Computed values

Magnéli phase V5O9
functional: optB88-vdW
spin magnetic moment μ_S on the vanadium atom: 1.22 μ_B